First-principles data

Q: What does PBEsol+DMFT give for MoGeP (space group P4/nmm)?
A: The Sommerfeld coefficient γ is 6.279 mJ/(mol K²).

Q: What does PBEsol+DMFT give for the (0001) surface of Ir₃Rh (space group P6₃/mmc) (4.4 Å film)?
A: The Sommerfeld coefficient γ is 20.584 mJ/(mol K²).

Task: estimate the r²SCAN result for Fe2Se3 (space group C2/m).
Answer: heat capacity at constant volume (50 K) 47.0 J/(mol K), heat capacity at constant volume (100 K) 90.5 J/(mol K), heat capacity at constant volume (200 K) 114.5 J/(mol K), heat capacity at constant volume (298 K) 120.0 J/(mol K), heat capacity at constant volume (600 K) 123.5 J/(mol K) and heat capacity at constant volume (1000 K) 124.5 J/(mol K)

Q: What does r2SCAN, harmonic, at constant volume give for Sc₄Rh₃Ir (space group Im3̄m)?
A: The r2SCAN harmonic phonon heat capacity at 298 K is 186.4 J/(mol K).

Q: What does PET-MAD, harmonic, on a structure that the potential relaxed and DFT didn't give for MgPdBi2 (space group P-3m1)?
A: The upper-to-lower edge frequency ratio of the lowest phonon band gap (machine-learning potential, 1 if no gap) is 1.4, the zero-point vibrational energy (ZPVE) from a machine-learning interatomic potential is 20.0 meV atom⁻¹ and the vibrational contribution to the entropy at T = 298 K (ML potential) is 182.8 J/(mol K).

Task: estimate the r²SCAN result for CaBe2Ge2-type SrPt₂As₂.
Answer: energy above the convex hull 81 meV atom⁻¹, cohesive energy per atom 4.62 eV/atom, DOS(EF) 0.61 per eV per atom, γ_bare 7.20 mJ/(mol K²), ρ_calc 10.4 g/cm³ and DFT+SOC formation energy -0.819 eV/atom

Task: estimate the r²SCAN result for ordered Cd₀.₅Zn₀.₅S (space group I4̄2d).
Answer: heat capacity at constant volume (50 K) 14.8 J/(mol K), heat capacity at constant volume (100 K) 28.0 J/(mol K), heat capacity at constant volume (200 K) 41.4 J/(mol K), heat capacity at constant volume (298 K) 45.6 J/(mol K), heat capacity at constant volume (600 K) 48.8 J/(mol K) and heat capacity at constant volume (1000 K) 49.4 J/(mol K)

Task: estimate the PBEsol+DMFT result for Mn2AlB2 MAB phase (space group Cmmm) (+1.2% biaxial strain in the (100) plane).
Answer: Sommerfeld coefficient γ 22.860 mJ/(mol K²)